Cl4GaHgTl in C2/m; r2SCAN+rVV10; band centre from the valence band top (filled shells, Ga 4s): -9.04 eV; electrons per atom (filled shells, Ga 4p): 1.5; electrons per atom (filled shells, Cl 3p): 5.4; band centre from the valence band top (filled shells, Cl 3p): -2.75 eV
Br6CdU in C2/m; r2SCAN+rVV10; band centre from the valence band top (filled shells, Br 4p): -2.61 eV
cubic CsSnI3 in Pm-3m; r2SCAN+rVV10; band centre from the valence band top (filled shells, I 5p): -3.26 eV
CrCsP2SSe6 in C2; r2SCAN+rVV10; band centre from the valence band top (filled shells, Se 4p): -2.27 eV; electrons per atom (filled shells, S 3p): 4.4; band centre from the valence band top (filled shells, S 3p): -3.61 eV